First-principles data

Ba2SrVO4N (space group P21/c) by r2SCAN -> unit cell volume 598.0 Å³, number of formula units Z 4, volume per atom 16.61 Å³
ZrTi (space group No. 187) by r2SCAN -> volume of the unit cell (2 atoms) 40.98 Å³
VF3 (space group No. 221) by PBEsol -> unit-cell volume (Z = 1) 56.30 Å³
ScCo6Ge6 (space group No. 191) by r2SCAN -> conventional cell volume (13 atoms) 166.5 Å³
K4TlF5 (space group No. 79) by PET-MAD-S 1.6 (machine-learned potential) -> conventional cell volume (20 atoms) 388.8 Å³, volume per atom 19.44 Å³
Ti2VAu (space group No. 131) by r2SCAN -> conventional cell volume (Z = 2) 127.1 Å³
Ru2TaVO8 (space group No. 44) by r2SCAN -> unit-cell volume 253.1 Å³, number of formula units Z 2
LiH4AsCO3 (space group No. 14) by r2SCAN+rVV10 -> unit cell volume (40 atoms) 413.9 Å³, volume per atom 10.35 Å³
LiNi7O8 (space group No. 225) by r2SCAN -> cell volume (64 atoms) 566.4 Å³
In2VO4(AsO4) (space group Pmc21) by r2SCAN -> conventional cell volume 324.7 Å³, number of formula units Z 2
LuOBr (space group R-3m) by HSE06+D3 -> cell volume V (hexagonal axes) 364.3 Å³, number of formula units Z 6, volume per atom 20.24 Å³
Fe5Ni6Ga (space group No. 71) by r2SCAN -> cell volume (24 atoms) 271.9 Å³
Ta2Ru4NiIr (space group No. 123) by r2SCAN -> volume of the conventional unit cell 113.8 Å³, number of atoms in the cell 8
Pd2Si (space group Pnma) by PBEsol -> unit cell volume 167.6 Å³, number of atoms in the cell 12
Au3Ag5 (space group Pm) by PBEsol -> volume of the unit cell (8 atoms) 134.2 Å³, volume per atom 16.77 Å³
CaLaAgSi3 (space group Fmmm) by r2SCAN -> unit cell volume (48 atoms) 1060 Å³